* TaAs [P63mc]: r2SCAN meta-GGA unit cell volume 74.36 Å³, number of formula units Z 2
* high-temperature cubic Ni3Sn: r2SCAN meta-GGA unit cell volume (Z = 4) 201.6 Å³, volume per atom 12.60 Å³
* Ba2GeS2Se2 [Ama2]: r²SCAN+rVV10 unit cell volume (Z = 4) 836.6 Å³, volume per atom 29.88 Å³
* Ta5W3 [R32]: GGA-PBEsol unit cell volume (hexagonal axes, 24 atoms) 413.9 Å³
* SbNOF6 [I213]: r²SCAN+rVV10 unit cell volume 965.5 Å³, number of formula units Z 8, volume per atom 13.41 Å³
* ZnBe2Te3 [Cc]: r2SCAN meta-GGA unit cell volume 587.8 Å³, number of atoms in the cell 24
* BeLiO4V [I-4]: r2SCAN meta-GGA unit cell volume (Z = 2) 154.0 Å³
* GaIn6LuN8 [P3m1]: GGA-PBEsol unit cell volume 241.3 Å³, number of atoms in the cell 16
* HfTaW2 [Fm-3m]: GGA-PBEsol unit cell volume (Z = 4) 273.7 Å³, volume per atom 17.11 Å³
* Hg2InLiS4 [Pmn21]: HSE06 hybrid DFT unit cell volume 390.0 Å³, number of atoms in the cell 16
* O8Si3Ti [Immm]: SevenNet-l3i5+D3(BJ) (machine-learned potential) unit cell volume 203.1 Å³, number of formula units Z 2
* rutile germanium dioxide [P42/mnm]: optB88-vdW unit cell volume 58.71 Å³, number of atoms in the cell 6, volume per atom 9.785 Å³
* La8Rh5Ir [I-4]: r2SCAN meta-GGA unit cell volume (28 atoms) 727.4 Å³
* Ba2Ca2GeO8Si [Pm]: MACE-MPA-0 (machine-learned potential) unit cell volume 229.1 Å³, number of formula units Z 1
* GeO8Si2Ti [Immm]: rigid-ion Morse (force field) unit cell volume 218.8 Å³, number of formula units Z 2
* CSiTiW [R3m]: MACE-MPA-0 (machine-learned potential) unit cell volume (hexagonal axes) 154.4 Å³, number of atoms in the cell 12
* TiBF [Cmcm]: r²SCAN+rVV10 unit cell volume 130.1 Å³, number of atoms in the cell 12
* Nd2RhSn6 [I4mm]: r2SCAN meta-GGA unit cell volume (18 atoms) 462.4 Å³, volume per atom 25.69 Å³
* PdRb2SSe [Imm2]: GGA-PBEsol unit cell volume 271.4 Å³, number of atoms in the cell 10
* Ca2GaNRh [P4/mmm]: vdW-DF3-opt1 unit cell volume (Z = 1) 91.95 Å³, volume per atom 18.39 Å³
* B3NiRh3 [Pnma]: r2SCAN meta-GGA unit cell volume 273.0 Å³, number of formula units Z 4
* Al2MgSe4 [P3m1]: HSEsol unit cell volume 633.6 Å³, number of atoms in the cell 28
* Bi2Hf2NiRu [I-42d]: SevenNet-0 (machine-learned potential) unit cell volume 512.9 Å³, number of atoms in the cell 24
* Ge3Si [P-4m2]: HSE06 hybrid DFT unit cell volume (4 atoms) 88.56 Å³